Task: estimate the r²SCAN-L result for Pb3CdSe4 (P4/mmm).
Answer: unit cell volume (Z = 1) 226.2 Å³

Q: What does MACE-MPA-0 (machine-learned potential) give for Al8Ni3Rh (Pm-3m)?
A: The unit cell volume is 188.3 Å³ and the number of formula units Z is 1.

Task: estimate the CHGNet 0.3.0 (machine-learned potential) result for anosovite-type tantalum(V) nitride.
Answer: unit cell volume (Z = 4) 417.4 Å³

Task: estimate the AM05 result for Ag2Si (R-3m).
Answer: unit cell volume (hexagonal axes, 18 atoms) 300.5 Å³

Task: estimate the r²SCAN+rVV10 result for nickel diselenide (NiSe2) (P-1).
Answer: unit cell volume (Z = 6) 341.3 Å³ and volume per atom 18.96 Å³

Q: What does r²SCAN give for Rh6NiPt (Cmmm)?
A: The unit cell volume is 218.1 Å³, the number of formula units Z is 2 and the volume per atom is 13.63 Å³.

Task: estimate the GGA-PBEsol result for AlAs6Ga2In3 (P3m1).
Answer: unit cell volume (Z = 1) 305.7 Å³

Q: What does rVV10 give for IrAs3 (Im-3)?
A: The unit cell volume (Z = 8) is 655.7 Å³ and the volume per atom is 20.49 Å³.

Task: estimate the GGA-PBEsol result for Hf2O8SiTi (I-4m2).
Answer: unit cell volume (Z = 2) 272.0 Å³ and volume per atom 11.33 Å³

Task: estimate the optB88-vdW result for GeRu4TiZn2 (P4/mmm).
Answer: unit cell volume (Z = 1) 112.5 Å³

Q: What does r²SCAN+U give for F3LiV (R3c)?
A: The unit cell volume (hexagonal axes, 30 atoms) is 326.4 Å³.

Q: What does GFN1-xTB (tight binding) give for CuAu-ordered AlGaAs2 (P-4m2)?
A: The unit cell volume is 91.21 Å³ and the number of formula units Z is 1.

Task: estimate the r²SCAN result for H8MnTh (Amm2).
Answer: unit cell volume (Z = 2) 144.4 Å³

Task: estimate the r²SCAN+rVV10 result for GaRhSr2 (R3m).
Answer: unit cell volume (hexagonal axes, Z = 3) 388.8 Å³

Task: estimate the r²SCAN+U result for Mg4Ni6Ge2AsO16 (R-3m).
Answer: unit cell volume (hexagonal axes, Z = 3) 873.5 Å³ and volume per atom 10.04 Å³

Q: What does GGA-PBEsol give for AlGe (P-1)?
A: The unit cell volume (Z = 2) is 83.49 Å³.

Task: estimate the OFR2 result for SrRuGa3 (I4mm).
Answer: unit cell volume 199.5 Å³ and number of atoms in the cell 10

Q: What does r²SCAN give for O6SiTeZn (P312)?
A: The unit cell volume (Z = 1) is 92.25 Å³ and the volume per atom is 10.25 Å³.

Task: estimate the r²SCAN result for As4Ga2SiZn (I-42m).
Answer: unit cell volume (Z = 2) 353.6 Å³

Q: What does HSE give for TlPF6 (R-3m)?
A: The unit cell volume (hexagonal axes) is 385.7 Å³ and the number of formula units Z is 3.

Q: What does r²SCAN give for Co4GaZr (F-43m)?
A: The unit cell volume (24 atoms) is 315.6 Å³.

Q: What does r²SCAN give for AlIrSi6 (R-3)?
A: The unit cell volume (hexagonal axes, Z = 3) is 402.0 Å³.

Task: estimate the r²SCAN result for InZnZr2 (I4/mmm).
Answer: unit cell volume (Z = 2) 161.6 Å³

Q: What does HSEsol give for Cu2Se3SnTeZn (Cm)?
A: The unit cell volume (Z = 2) is 381.6 Å³.